Compound, Symmetry, Theory, Distance to the next valence band of its spin [eV]
Eu₂BrClF₂, "P4mm, tetragonal", DFT-r2SCAN, 0.00
Cs2PbCrCl6, I4/m, r²SCAN+U+rVV10, 1.13